Crystal, Symmetry, System, Method, Remark, Result
La2TiIr3Si4, No. 115, -, DFT-r2SCAN, -, interband ε2 at 3 eV 11; interband ε2 at 5 eV 8.2
cubic Hf3N4, No. 220, -, DFT-r2SCAN, -, maximum Pockels coefficient r_max 1.05 pm/V; (n³r)_max 33.6 pm/V; largest n³r divided by the dielectric constant along the field 0.82 pm/V; refractive index (RI) 3.177
Mg3ZnO4, No. 8, free holes, r2SCAN+SOC, -, peak thermoelectric power factor per relaxation time at 300 K 22 ×10¹⁰ W/(m K² s); peak thermoelectric power factor per relaxation time at 600 K 38 ×10¹⁰ W/(m K² s); peak thermoelectric power factor per relaxation time at 900 K 46 ×10¹⁰ W/(m K² s)
Hf2ZrGa3, No. 65, +1.5% biaxial strain in the (001) plane, r2SCAN+SOC, -, volume per atom 18.5 A^3/atom
TlPbPS4, No. 62, -, DFT-HSE06, -, computed VBM–CBM gap 2.75 eV
K2NaScF6, No. 87, -, DFT-HSE06, -, computed Eg^dir 9.33 eV; computed band gap including spin-orbit coupling 9.32 eV
AlOCl, No. 59, free holes, r2SCAN+SOC, -, S at carrier concentration 1e+18 cm⁻³ and T = 600 K 763 μV/K; S at carrier concentration 1e+19 cm⁻³ and T = 600 K 565 μV/K; S at carrier concentration 1e+20 cm⁻³ and T = 600 K 367 μV/K; S at carrier concentration 1e+21 cm⁻³ and T = 600 K 179 μV/K
BiTeSe, C2/m, electrons, r2SCAN+SOC, "The undoped crystal's own electrons and holes change the coefficient by 10 μV/K or more up to 10¹⁹ per cm³ at 300 K, up to 10²⁰ at 600 K and up to 10²⁰ at 900 K, and the second set's often at heavier doping and lower temperature too. Those values, of which some even have their sign reversed, hang on the gap, and on giving electrons and holes the same relaxation time. r2SCAN usually makes a gap too narrow. HSE06 gives these bands a gap of 0.04 eV", S at carrier concentration 1e+18 cm⁻³ and T = 900 K -7 μV/K; S at carrier concentration 1e+19 cm⁻³ and T = 900 K -22 μV/K; S at carrier concentration 1e+20 cm⁻³ and T = 900 K -124 μV/K; S at carrier concentration 1e+21 cm⁻³ and T = 900 K -61 μV/K
Zr2MnZn, No. 123, -, DFT-r2SCAN, -, nearest-neighbour Zr–Mn distance 2.89 angstrom; nearest-neighbour Zr–Zn distance 2.90 angstrom
K2BaCeSe4, No. 10, -, DFT-HSE06, -, computed Eg^dir 1.84 eV; computed band gap including spin-orbit coupling 1.48 eV; computed Eg^dir (with SOC) 1.64 eV
La4SbAsS2, No. 10, -, r2SCAN+rVV10, -, D(EF) 0.40 per eV per atom
LaNi3Cu9, No. 12, -, DFT-r2SCAN, -, unscreened plasma energy of the conduction electrons 3.77 eV; minimum Drude plasma frequency over polarization directions 3.62 eV; lowest plasmon energy ħω_pl 8.91 eV; localized surface plasmon resonance quality factor −ε1/ε2 at 633 nm 0.30; percentage of solar radiation absorbed by an opaque slab 36 %; T_vis of a 10 nm film 23 %
Ba6Pd2I3Cl, C2/m, -, r2SCAN+rVV10, -, energy above hull (E_hull) 19 meV per atom; cohesive energy 3.71 eV/atom; ρ 5.12 g/cc; DFT+SOC formation energy -1.373 eV/atom
Ca2TiWO6, No. 14, -, r2SCAN+U, -, stiffness coefficient c46 -2.8 GPa
AgGeF5, No. 15, -, DFT-r2SCAN, -, Pugh ratio (K/G) 3.22; P-wave velocity VP 3.51 km s⁻¹; speed of sound (transverse waves) 1.64 km s⁻¹; average sound velocity 1.85 km s⁻¹; Debye temperature 224 K; theoretical minimum κL 0.63 W m⁻¹ K⁻¹
TiP2O7, No. 4, -, DFT-r2SCAN, -, nearest-neighbour P–O distance 1.51 angstrom; nearest-neighbour Ti–O distance 1.91 angstrom